Calculated properties

| formula | symmetry | method | energy of formation [eV/atom] | experiment |
|---|---|---|---|---|
| Co2Si-type Sr2Ge | - | DFT (r2SCAN) | -0.65 | - |
| In2Ga3AsP4 | Imm2 | PET-OMat-S (machine-learned potential) | -0.31 | - |
| Ga3 La5 | #12 | DFT (r2SCAN) | -0.52 | - |
| monoclinic NiP2 | - | RPBE | -0.34 | formation enthalpy = -40 kcal/mol (298 K) |
| Ca5Ge2Bi | I4/mcm | DFT (r2SCAN) | -0.86 | - |
| Sc3Mg2Cu3 | Immm | DFT (r2SCAN) | -0.16 | - |
| O1 S2 Sc2 | #36 | MACE-MPA-0+D3(BJ) (machine-learned potential) | -2.57 | - |
| Ge1 Ir1 Tm1 | #62 | DFT (r2SCAN) | -1.06 | - |
| C1 Ca4 O1 Pb2 Sc2 | #123 | DFT (r2SCAN) | -1.20 | - |
| V2 W7 | #164 | DFT (r2SCAN) | -0.09 | - |
| Ag3 Gd3 Ge1 Si2 | #189 | DFT (PBEsol) | -0.67 | - |
| Ca2 O3 Sr1 | #164 | DFT (r2SCAN) | -3.11 | - |